DFT results

rhombohedral thallium(I) hexafluoroantimonate (space group R-3) by r2SCAN → electronic permittivity 2.42, lowest optical vibration at Γ 43 cm⁻¹, highest vibration at Γ, with the longitudinal shift 671 cm⁻¹
tetragonal In1 Li2 O4 Y1 (space group I-4m2) by r2SCAN → electronic permittivity 3.79, lowest optical vibration at Γ 24 cm⁻¹, highest vibration at Γ, with the longitudinal shift 686 cm⁻¹, mean frequency of the polar vibrations 28 cm⁻¹
cubic caesium hexafluorohafnate (space group Fm-3m) by r2SCAN → electronic permittivity 2.06, lowest optical vibration at Γ 31 cm⁻¹, highest vibration at Γ, with the longitudinal shift 586 cm⁻¹
monoclinic Ba1 Cl4 Pb1 (space group P2_1/m) by r2SCAN → electronic permittivity 3.86
orthorhombic sodium sulfocyanate (space group Pnma) by r2SCAN → electronic permittivity 2.67, lowest optical vibration at Γ 39 cm⁻¹, highest vibration at Γ, with the longitudinal shift 2139 cm⁻¹, mean frequency of the polar vibrations 177 cm⁻¹
rhombohedral Li5 Na1 Sb2 (space group R3m) by r2SCAN → electronic permittivity 8.67, lowest optical vibration at Γ 59 cm⁻¹, highest vibration at Γ, with the longitudinal shift 391 cm⁻¹, mean frequency of the polar vibrations 122 cm⁻¹
monoclinic Be1 Br3 Li1 (space group C2/c) by r2SCAN → electronic permittivity 3.31
monoclinic B2 Be3 C4 N4 (space group C2) by r2SCAN → electronic permittivity 4.98
hexagonal B1 Ca1 Na1 O3 (space group P-62m) by r2SCAN → electronic permittivity 2.61, lowest optical vibration 53 cm⁻¹, highest vibration at Γ, with the longitudinal shift 1377 cm⁻¹, polar coupling factor 1/ε∞ − 1/ε0 0.230
rhombohedral Ca1 P2 Se6 Sn1 (space group R3) by r2SCAN → electronic permittivity 6.82, lowest optical vibration at Γ 33 cm⁻¹, highest vibration at Γ, with the longitudinal shift 478 cm⁻¹
monoclinic Ge2 Hg2 O5 (space group C2) by HSE06 → electronic permittivity 3.15, lowest optical vibration at Γ 40 cm⁻¹, highest vibration at Γ, with the longitudinal shift 936 cm⁻¹
ScOAt (space group Pmmn) by r2SCAN → electronic permittivity 5.19
rhombohedral lithium metaantimonate (space group R3c) by r2SCAN → electronic permittivity 3.92, lowest optical vibration at Γ 213 cm⁻¹, highest vibration at Γ, with the longitudinal shift 826 cm⁻¹, mean frequency of the polar vibrations 265 cm⁻¹
NaNbSe2 (space group P63/mmc) by r2SCAN → electronic permittivity 11.74, lowest optical vibration at Γ 42 cm⁻¹, highest vibration at Γ, with the longitudinal shift 310 cm⁻¹
tetragonal lithium aluminium oxide (space group P4_12_12) by r2SCAN → electronic permittivity 2.61
orthorhombic Nb1 O6 Tl1 W1 (space group Imma) by r2SCAN → electronic permittivity 5.64, lowest optical vibration at Γ -171 cm⁻¹, highest vibration at Γ, with the longitudinal shift 961 cm⁻¹